PBEsol run on PbS2 [Pnnm] finished: highest zone-centre vibration of the computed cell = 485.5 cm⁻¹
r²SCAN run on Zr2MoRu5B2 [P4/mbm] finished: states at the Fermi level per eV per atom of its element (Zr 4d) = 0.33, states at the Fermi level per eV per atom of its element (Mo 4d) = 0.71, states at the Fermi level per eV per atom of its element (Ru 4d) = 0.22, states at the Fermi level per eV per atom of its element (B 2p) = 0.056
HSE06 run on Ga₄SbAs₃ [P6₃mc] finished: volume = 24 Å³/atom
r2SCAN+rVV10 run on C₈H₁₂CdN₈O₄ [P2₁/c] finished: volume = 10 Å³/atom
PET-OMAD-S (machine-learned potential) run on TiIr₂Zn [P4/mmm] finished: volume = 14 Å³/atom
r²SCAN run on HfTaNbC₂ [Imm2], +1% equibiaxial strain in (001) finished: volume = 14 Å³/atom
r2SCAN+rVV10 shifted to the HSE06 gap run on CsBiS₂ [R3̄m] finished: refractive index at long wavelengths = 2.71, electronic permittivity = 7.36, refractive index at 589 nm = 3.01, birefringence at long wavelengths = 0.203, birefringence at 589 nm = 0.305, onset of direct absorption at 1 per μm = 2.68 eV
r²SCAN run on YScMg₂Pd₄ [R3̄m] finished: width of hyperbolic range = 0.00 eV, mean interband ε2 from 800 to 2500 nm = 18
PET-OMat-S (machine-learned potential) run on IrNi₆Cu₂Ag₃ [Immm] finished: bulk modulus = 161 GPa
r²SCAN run on L10 CoPt, neutral Pt vacancy (V_Pt), Pt-rich regime finished: unrelaxed formation energy = 2.25 eV
r²SCAN run on ScCo₄Sb₂ [P4₂/mnm] finished: electrons per atom (filled shells, Sb 5p) = 3.9, band centre from the Fermi level (filled shells, Sb 5p) = -4.29 eV
HSE06 run on KNaSr₂Cl₆ [R3], -1.6% equibiaxial strain in (101̄0) finished: lattice constant c = 19.43 Å, density = 2.398 g/cm³, mean distance to the nearest neighbour = 2.876 Å, shortest distance from Cl to its first shell of neighbours = 2.838 Å, longest distance from Cl to its first shell of neighbours = 3.242 Å, strain normal to the (10-10) plane = 1.695 %
r2SCAN+rVV10 run on KCaP [P4/nmm] finished: nearest neighbours (Ca–P) = 2.87 Å, nearest neighbours (K–P) = 3.21 Å
r²SCAN run on PtCu₄Au₃ [I4/mmm] finished: mean interband ε2 from 800 to 2500 nm = 26
PBEsol+DMFT run on NiPdSi4 [P4/mmm] finished: largest lasting moment of a d shell in the paramagnet = 0.049 μB, largest instantaneous moment of a d shell = 0.980 μB, mass enhancement of the quasiparticles = 1.037
PBEsol+D4 run on GaBr₂ (gallium dibromide) [C2/m] (remark: doubtful: it relaxed to a cell whose proportions differ from the given one's by over 8%) finished: volume = 30 Å³/atom
r²SCAN run on Cs₂NaAmF₆ [Fm3̄m] finished: sizes of spin moments (with spin-orbit coupling, Am) = 5.19 μB, net spin moment (with spin-orbit coupling) = 5.83 μB per formula unit
r²SCAN run on Ti₂MoRuN₄ [P6̄m2] finished: volume = 10 Å³/atom
r2SCAN+rVV10 shifted to the HSE06 gap run on Cu₂SnI₄ [C2/m] finished: calculated onset above band gap = 0.44 eV, onset of direct absorption at 10 per μm = 3.25 eV, direct absorption at 589 nm = 0.00 per μm, efficiency of an ideal solar cell 0.5 μm thick by direct absorption = 4.7 %
r2SCAN with HSE06 band edges run on BaCaGa₄O₈ [Imm2], K dopant on a Ba site (K_Ba) (remark: further charges may be stable) finished: unpaired electrons (charge 0) = 1, unpaired electrons (charge -1) = 0.00
r²SCAN run on Sr₅Hf₃F₂₂ [P2₁2₁2] finished: calculated least direct gap with spin-orbit coupling = 7.06 eV
PET-OMat-S (machine-learned potential) run on FeRuCo₄Ga₈ [P4/mmm] finished: bulk modulus = 150 GPa
r²SCAN run on zinc-blende cadmium sulfide [F4̄3m] finished: strongest infrared line = 228 cm-1, strongest infrared line's intensity = 564 km/mol, total infrared intensity = 564 km/mol, highest polar longitudinal frequency = 293 cm-1; vs experiment: zone-centre LO phonon = 305 cm⁻¹ (zincblende, approximate)
r2SCAN with HSE06 band edges run on CuSi2P3 [Cc], Si on P's site, site 4a at 0.12 0.25 0.88, in the growth that favours it most finished: formation energy with Fermi level at valence band top (charge 0) = 0.93 eV, formation energy with Fermi level at valence band top (charge -1) = 0.98 eV